Computed values

HSE06 + SOC gives GaSb0.75As0.25/Al0.4375Ga0.5625As0.4375Sb0.5625, coherently strained to (001)-oriented GaSb0.75As0.25 a CBO (second layer − the first layer) of 0.294 eV, a VBO (first layer − the second layer) of 0.266 eV, a computed band gap of the first layer of 0.570 eV and a computed band gap of the second layer of 1.130 eV.
HSE06 + SOC predicts that InP/InP0.8125As0.1875, coherently strained to (001)-oriented InP has a CBO (second layer − the first layer) of -0.0827 eV, a VBO (first layer − the second layer) of -0.135 eV, a computed band gap of the first layer of 1.38 eV and a computed band gap of the second layer of 1.17 eV.